First-principles data

Formula & Space group & Case & Theory & Remark & Result \\
\hline
Y3Ga3Si & Imm2 & - & r2SCAN & - & formation enthalpy -0.79 eV/atom \\
CsLiCrO4 & P21/c & - & r2SCAN & - & ⟨q_Bader⟩(Cs) 0.91 e; ⟨q_Bader⟩(Li) 0.90 e; ⟨q_Bader⟩(Cr) 2.19 e; ⟨q_Bader⟩(O) -1.00 e \\
CoAl2Si2 & C2/m & - & r2SCAN & - & elastic stiffness C44 62.5 GPa; elastic stiffness C55 77.5 GPa; elastic stiffness C66 44.9 GPa; elastic stiffness C15 -11.3 GPa; elastic stiffness C25 -3.2 GPa; elastic stiffness C35 -21.5 GPa \\
La4FeSb2Se10 & Pbcm & - & r2SCAN+rVV10 & - & Néel temperature T_N 21 K; T_MF 58 K; asymptotic Curie temperature -31 K; width of the magnon spectrum 9.2 meV; maximum magnon velocity v_max 3.5 km s⁻¹ \\
Tl2PtI6 & P21/c & - & HSE06 & - & theoretical E_g 1.26 eV \\
Y2SiO4(CO3) & P-1 & (010) surface, ending in O (out of OC) over C (out of OC) and O & r2SCAN & - & surface energy σ 1.12 J m-2 \\
Y6Mg5Ga & Cmmm & - & r2SCAN & - & volume 26.7 Å^3/atom \\
RaMgAsH & P3m1 & - & PBEsol & - & volume 23.0 Å^3/atom \\
PbO & Fm-3m & lattice parameters set to BaO values & PET-OMAD-S (machine-learned potential) & - & polycrystalline longitudinal sound velocity 2.431 km s⁻¹; transverse sound velocity v_t of the polycrystalline aggregate 1.345 km s⁻¹; Debye temperature from elastic constants 162.0 K \\
In4GeS3 & I4/mmm & - & HSE06 + SOC & - & Seebeck coefficient α at 300 K without doping -2 μV/K; Seebeck coefficient α at 600 K without doping -5 μV/K; Seebeck coefficient α at 900 K without doping -8 μV/K \\
Ag2CuAlF6 & C2/m & - & r2SCAN & - & electric field gradient V_zz at Al 1.52 ×10²¹ V/m²; η_Q(Al) 0.10; size of the Al NMR quadrupolar coupling C_Q 5.38 MHz; highest nuclear quadrupole resonance frequency of aluminum 1.61 MHz \\
Ruddlesden-Popper SrLa2Al2O7 & - & V_O defect, 2b position, fractional coordinates 0, 0, 0.5, optimal growth conditions for forming the defect & r2SCAN with HSE06 band edges & further charges may be stable & formation energy (charge +2, Fermi level at VBM) -6.26 eV; formation energy (charge +1, Fermi level at VBM) -2.62 eV; formation energy (charge 0, Fermi level at VBM) 1.57 eV \\
YCo9Al2 & P4/mbm & - & r2SCAN & - & Y 4d electron count per atom (filled states) 2.4; E_F-referenced center of mass of the occupied Y 4d partial DOS -2.81 eV; Co 3d electron count per atom (filled states) 7.8; E_F-referenced center of mass of the occupied Co 3d partial DOS -2.79 eV; Al 3p electron count per atom (filled states) 2.6; E_F-referenced center of mass of the occupied Al 3p partial DOS -3.98 eV \\
Zr3TaBN3 & Cmcm & - & r2SCAN & - & net magnetic moment μ 0.00 Bohr magnetons per atom \\
Ta2Se3 & C2/m & - & r2SCAN+rVV10 & - & bulk interlayer spacing 6.73 angstrom; shortest interlayer contact 3.59 angstrom \\
SrZrWO6 & P-31c & - & r2SCAN & - & max. polar LO freq. 731 cm-1 \\